{"formula": "orthorhombic NiIrCu", "sg": "Cmcm", "xc": "r2SCAN", "E_above_hull [meV per atom]": 95, "E_coh per atom [eV atom⁻¹]": 5.14, "Fermi-level density of states [per eV per atom]": 0.90, "bare Sommerfeld coefficient [mJ/(mol K²)]": 6.36, "crystallographic density D_x [g/cm³]": 14.26, "formation energy E_f calculated with spin–orbit coupling (SOC) [eV atom⁻¹]": 0.068}
{"formula": "tetragonal CaNiSnGe2", "sg": "I4mm", "xc": "PBEsol+DMFT", "electronic specific heat coefficient C_el/T [mJ/(mol K²)]": 5.040}
{"formula": "rhombohedral Pd3Pt2Ni3", "sg": "R3m", "case": "at 16 GPa", "xc": "PBEsol+DMFT", "electronic specific heat coefficient C_el/T [mJ/(mol K²)]": 62.992}
{"formula": "monoclinic Rb3AcF7", "sg": "Cm", "xc": "r2SCAN", "E_above_hull [meV per atom]": 108, "E_coh per atom [eV atom⁻¹]": 4.26, "Fermi-level density of states [per eV per atom]": 1.14, "bare Sommerfeld coefficient [mJ/(mol K²)]": 29.5, "crystallographic density D_x [g/cm³]": 4.04, "formation energy E_f calculated with spin–orbit coupling (SOC) [eV atom⁻¹]": -3.189}